Simulation summary

lithium gadolinium tungstate (LiGdW<sub>2</sub>O<sub>8</sub>) [P-1, triclinic], 155Gd Mössbauer spectrum
functional: DFT (r2SCAN)
gadolinium isomer shift δ<sub>IS</sub> (rel. to source in SmPd<sub>3</sub> matrix): 0.59 mm/s
quadrupole coupling eQV_zz at the Gd site: -2.90 mm/s
principal EFG component V<sub>zz</sub> at the Gd site: -6.60 ×10²¹ V/m²
η<sub>Q</sub>(Gd): 0.73

GdNiAl<sub>4</sub> [Cmcm, orthorhombic], 155Gd Mössbauer spectrum
functional: DFT (r2SCAN)
gadolinium isomer shift δ<sub>IS</sub> (rel. to source in SmPd<sub>3</sub> matrix): 0.50 mm/s
quadrupole coupling eQV_zz at the Gd site: 4.44 mm/s
principal EFG component V<sub>zz</sub> at the Gd site: 10.1 ×10²¹ V/m²
η<sub>Q</sub>(Gd): 0.23

GdTi6Sn4 [R-3m], 155Gd Mössbauer spectrum
functional: DFT (r2SCAN)
gadolinium isomer shift δ<sub>IS</sub> (rel. to source in SmPd<sub>3</sub> matrix): 0.56 mm/s
quadrupole coupling eQV_zz at the Gd site: -3.12 mm/s
principal EFG component V<sub>zz</sub> at the Gd site: -7.09 ×10²¹ V/m²
η<sub>Q</sub>(Gd): 0.00

GdBi<sub>3</sub>Cr<sub>4</sub>O<sub>12</sub> [Pm, monoclinic], 155Gd Mössbauer spectrum
functional: DFT (r2SCAN)
gadolinium isomer shift δ<sub>IS</sub> (rel. to source in SmPd<sub>3</sub> matrix): 0.56 mm/s
quadrupole coupling eQV_zz at the Gd site: -5.04 mm/s
principal EFG component V<sub>zz</sub> at the Gd site: -11.5 ×10²¹ V/m²
η<sub>Q</sub>(Gd): 0.45